Compound	Space group	Method	Remark	Result
cubic Cr4GeSe8	F-43m	r²SCAN	-	unit cell volume 1153 Å³; number of formula units Z 4
Ga3Zn	Pm-3m	GGA-PBEsol	-	unit cell volume (4 atoms) 67.01 Å³
trigonal K3NaCr2O8	-	r²SCAN	-	unit cell volume 218.8 Å³; number of atoms in the cell 14; volume per atom 15.63 Å³
cubic strontium hafnate	Pm-3m	GGA-PBEsol	-	unit cell volume (Z = 1) 68.72 Å³
Y5CuIn4	P4/mmm	r²SCAN	-	unit cell volume (10 atoms) 253.2 Å³; volume per atom 25.32 Å³
monoclinic BaEr4Si5O17	P21/m	r²SCAN	-	unit cell volume 707.9 Å³; number of atoms in the cell 54
triclinic CsLiBe2Cl6	P1	r²SCAN+rVV10	-	unit cell volume 465.8 Å³; number of formula units Z 2
monoclinic W2Se3S	Cm	PBE+D3(BJ)	-	unit cell volume 463.6 Å³; number of formula units Z 4
orthorhombic TiMoNi	Fmmm	SevenNet-l3i5 (machine-learned potential)	doubtful: it relaxed to a cell whose proportions differ from the given one's by over 8%	unit cell volume (Z = 8) 343.5 Å³
monoclinic CsTlF2	C2/m	MACE-MPA-0 (machine-learned potential)	-	unit cell volume 438.1 Å³; number of formula units Z 4; volume per atom 27.38 Å³
orthorhombic Mg2HgO3	Pmmn	r²SCAN+rVV10	-	unit cell volume 298.1 Å³; number of atoms in the cell 24; volume per atom 12.42 Å³
monoclinic Na2YScSe2S2	P2/m	r²SCAN	-	unit cell volume 183.1 Å³; number of atoms in the cell 8; volume per atom 22.89 Å³